Computed values

When SrZn2AsN [Cmcm] is calculated with r2SCAN, the Zn quadrupolar coupling constant C_Q (absolute value) is 23.8 MHz, the max. NQR freq. (Zn) is 7.12 MHz, the electric field gradient (EFG) V_zz at arsenic nuclei is -9.07 ×10²¹ V/m², the EFG asymmetry parameter η at the As site is 0.67, the As quadrupolar coupling constant C_Q (absolute value) is 68.2 MHz and the max. NQR freq. (As) is 36.5 MHz.
We ran r2SCAN on SrHg2O2Cl2 [P21/c] and found that its electron effective mass at 12° from the a axis is 0.42 m₀, its conduction-band effective mass at 12° from the normal to the (001) plane is 0.46 m₀ and its electron effective mass along the b axis is 0.53 m₀.
We ran r2SCAN on Ag3Bi4O12 [Im-3] and found that its bulk modulus K is 130 GPa.
We ran r2SCAN on B-Nb2O5 and found that its Pugh ratio (K/G) is 1.92, its compressional wave velocity is 6.29 km s⁻¹, its transverse sound velocity is 3.49 km s⁻¹, its average speed of sound is 3.88 km s⁻¹, its Debye temp. is 504 K and its minimum lattice thermal conductivity is 1.4 W/m-K.
We ran r2SCAN on monoclinic Zn2Ge3O8 [C2/m, No. 12] and found that its vibrational Helmholtz free energy at 50 K is 75 meV atom⁻¹, its vibrational Helmholtz free energy at 100 K is 74 meV atom⁻¹, its vibrational Helmholtz free energy at 200 K is 67 meV atom⁻¹, its vibrational Helmholtz free energy at 298 K is 53 meV atom⁻¹, its vibrational Helmholtz free energy at 600 K is -23 meV atom⁻¹ and its vibrational Helmholtz free energy at 1000 K is -177 meV atom⁻¹.
When orthorhombic K2CuNbSe4 [Fddd, No. 70] is calculated with r²SCAN+rVV10, the c_v at 298 K is 0.345 J/(g K).
We ran LDA on Cd4Se2STe [Pm] (remark: without LO-TO splitting) and found that its highest optical phonon frequency at Γ is 267 cm⁻¹.
When orthorhombic Ba4Ti3O10 [Fmm2, No. 42] is calculated with r2SCAN, the average Bader volume of Ba is 21.8 Å^3, the average Bader volume of Ti is 7.0 Å^3 and the average Bader volume of O is 12.9 Å^3.